{"formula": "FeGdLaGe2", "sg": "C2/m, #12", "xc": "GGA-PBE", "cell volume (20 atoms) [Å³]": 444.6}
{"formula": "PtRu5CoW5", "sg": "Imm2, #44", "xc": "r2SCAN+rVV10", "unit cell volume (24 atoms) [Å³]": 341.6}
{"formula": "N2O", "sg": "Pnma, #62", "xc": "LDA", "volume of the unit cell (Z = 4) [Å³]": 154.3}
{"formula": "CaBaGe4S10", "sg": "P1, #1", "xc": "GGA-PBEsol", "unit cell volume [Å³]": 355.2, "number of formula units Z": 1}
{"formula": "BiMnO3", "sg": "Pm-3m, #221", "xc": "SCAN", "cell volume (Z = 1) [Å³]": 57.58}
{"formula": "GaNiMn2N", "sg": "P4/mmm, #123", "xc": "r²SCAN", "unit cell volume [Å³]": 58.45, "number of atoms in the cell": 5}
{"formula": "ordered InP0.25As0.75", "sg": "R3m, #160", "xc": "GGA-PBEsol", "cell volume (hexagonal axes) [Å³]": 660.4, "number of atoms in the cell": 24}
{"formula": "ScGa2N3", "sg": "Cm, #8", "xc": "GGA-PBE", "unit-cell volume (24 atoms) [Å³]": 304.7, "volume per atom [Å³]": 12.70}
{"formula": "MgAg2GeSe2Te2", "sg": "C2, #5", "xc": "HISS", "volume of the conventional unit cell (16 atoms) [Å³]": 458.8, "volume per atom [Å³]": 28.68}
{"formula": "AlGa2La2As5", "sg": "I-4m2, #119", "xc": "HSE", "unit cell volume (Z = 2) [Å³]": 577.7}
{"formula": "Al2Fe3Si3O12", "sg": "Ia-3d, #230", "xc": "BEEF-vdW", "unit-cell volume [Å³]": 1592, "number of formula units Z": 8, "volume per atom [Å³]": 9.950}
{"formula": "In2Te5", "sg": "I4/m, #87", "xc": "SCAN", "unit cell volume (14 atoms) [Å³]": 496.9}
{"formula": "YLiRb2F6", "sg": "Fm-3m, #225", "xc": "mBEEF", "conventional cell volume (Z = 4) [Å³]": 635.3, "volume per atom [Å³]": 15.88}
{"formula": "TcVSi4", "sg": "P21/m, #11", "xc": "r²SCAN", "unit cell volume (12 atoms) [Å³]": 159.8, "volume per atom [Å³]": 13.32}
{"formula": "Fe6BP", "sg": "C2", "xc": "r²SCAN", "volume of the unit cell (Z = 4) [Å³]": 341.4}
{"formula": "Zr3MgO", "sg": "Cmcm, #63", "xc": "r²SCAN", "unit cell volume (20 atoms) [Å³]": 370.2}
{"formula": "NiPt2TiSi4", "sg": "Pm, #6", "xc": "GGA-PBE", "unit-cell volume (Z = 1) [Å³]": 118.8}
{"formula": "Zr3BSe3", "sg": "P21/m", "xc": "r²SCAN", "volume of the conventional unit cell [Å³]": 290.8, "number of atoms in the cell": 14}
{"formula": "AlInTe3", "sg": "Pm-3m, #221", "xc": "r²SCAN", "volume of the unit cell (5 atoms) [Å³]": 156.6}
{"formula": "RbCs2Cl3", "sg": "P-3m1, #164", "xc": "PET-OMAD-S (machine-learned potential)", "volume of the conventional unit cell [Å³]": 193.7, "number of formula units Z": 1}
{"formula": "MnCr2WO8", "sg": "Cmmm", "xc": "r²SCAN", "cell volume [Å³]": 243.7, "number of formula units Z": 2}
{"formula": "GaLaMgCa", "sg": "F-43m, #216", "xc": "GGA-PBEsol", "unit-cell volume [Å³]": 427.9, "number of atoms in the cell": 16}
{"formula": "NbZr6N8", "sg": "Fm-3m, #225", "xc": "GGA-PBEsol", "cell volume [Å³]": 731.4, "number of atoms in the cell": 60}
{"formula": "CuBaSb", "sg": "P63/mmc, #194", "xc": "GGA-PBEsol", "unit-cell volume (6 atoms) [Å³]": 168.1, "volume per atom [Å³]": 28.01}